Calculated properties

A Fe-on-Ga substitution in Au1 Ga1 S2 [Cc] was studied in r²SCAN with HSE06 band edges, where its zero-phonon line for electron capture in charge state 0 equals 1.38 eV, its Franck–Condon relaxation energy on electron trapping by the 0 charge state equals 0.16 eV, its mean energy of the phonons coupled to electron capture by a center of charge 0 equals 32 meV, its lower bound on the Huang–Rhys factor S for electron capture in charge state 0 equals 5.0, its classical barrier for nonradiative electron capture in the 0 charge state equals 2.39 eV and its luminescence peak if a centre of charge 0 captures an electron radiatively equals 1.22 eV.

A S-on-O substitution in O9 P2 Te2 [Cc] (Wyckoff position 4a (0.48, 0.11, 0.39)) was studied in r²SCAN with HSE06 band edges (remark: further charges may be stable), where its zero-phonon line for electron capture in charge state +2 equals 3.02 eV, its Franck–Condon relaxation energy on electron trapping by the +2 charge state equals 2.25 eV, its mean energy of the phonons coupled to electron capture by a center of charge +2 equals 32 meV, its lower bound on the Huang–Rhys factor S for electron capture in charge state +2 equals 70.9 and its classical barrier for nonradiative electron capture in the +2 charge state equals 0.06 eV.

Antisite Br on the O sublattice in Br1 H1 O1 Rb2 [P21/m] was studied in r²SCAN+rVV10 with HSE06 band edges, where its zero-phonon line (ZPL) for hole capture at q = 0 equals 3.25 eV and its structural relaxation energy after a defect of charge 0 captures a hole equals 3.06 eV.

A vanadium-on-Sn substitution in ordered CdSn0.5Ge0.5P2 [I-4] was studied in r²SCAN with HSE06 band edges, where its zero-phonon line (ZPL) for hole capture at q = -1 equals 0.72 eV, its structural relaxation energy after a defect of charge -1 captures a hole equals 0.10 eV, its free-to-bound emission peak (radiative hole capture, initial q = -1) equals 0.61 eV and its emission FWHM at 300 K for hole capture in charge state -1 equals 0.17 eV.

Within HSE06, Sb on Al's site in Al8SbAs7 [F-43m] (site 16e at 0.62 0.62 0.62) (remark: further charges may be stable) is found to have a zero-phonon line for electron capture in charge state +2 of 1.06 eV, a Franck–Condon relaxation energy on electron trapping by the +2 charge state of 0.23 eV, a mean energy of the phonons coupled to electron capture by a center of charge +2 of 30 meV, a lower bound on the Huang–Rhys factor S for electron capture in charge state +2 of 7.7, a classical barrier for nonradiative electron capture in the +2 charge state of 0.73 eV and a luminescence peak if a centre of charge +2 captures an electron radiatively of 0.82 eV.

An I-on-Se substitution in Cs1 Ga1 Se3 [P21/c] (Wyckoff position 4e at (0.5, 0.67, 0.69)) was studied in r²SCAN+rVV10 with HSE06 band edges (remark: further charges may be stable), where its zero-phonon line for electron capture in charge state +1 equals 1.42 eV and its classical barrier for nonradiative electron capture in the +1 charge state equals 0.03 eV.

A Ge-on-B substitution in B2 O4 Pd1 [I-42d] (on the 8d position, fractional coordinates 1.0, 0.25, 0.12) was studied in r²SCAN with HSE06 band edges (remark: further charges may be stable), where its zero-phonon line (ZPL) for hole capture at q = 0 equals 1.97 eV, its structural relaxation energy after a defect of charge 0 captures a hole equals 0.55 eV, its average phonon energy for hole capture in charge state 0 equals 91 meV, its lower bound on the HR factor for hole capture at charge 0 equals 6.0, its classical barrier ΔEb for non-radiative hole capture in the 0 charge state equals 0.92 eV and its free-to-bound emission peak (radiative hole capture, initial q = 0) equals 1.42 eV.

Within r²SCAN with HSE06 band edges, N vacancy in Sr(SCN)2 [C2/c] (remark: further charges may be stable) is found to have a zero-phonon line for electron capture in charge state +1 of 2.87 eV, a Franck–Condon relaxation energy on electron trapping by the +1 charge state of 0.76 eV, a mean energy of the phonons coupled to electron capture by a center of charge +1 of 77 meV, a classical barrier for nonradiative electron capture in the +1 charge state of 1.45 eV, a luminescence peak if a centre of charge +1 captures an electron radiatively of 2.10 eV and a PL band width W(300 K) for electron capture by the +1 state of 0.60 eV.